Simulation summary

compound & symmetry & method & formation energy [eV per atom] \\
\hline
Hf$_{6}$ZnSn$_{2}$ & P$\bar{6}$2m & GGA-PBEsol & -0.33 \\
GdYF$_{6}$ & P$\bar{6}$ & r²SCAN & -4.43 \\
TiAlO3 & R-3 & GGA-PBEsol & -2.98 \\
Sc$_{4}$ZrLi$_{5}$ & P4/mmm & GGA-PBEsol & 0.27 \\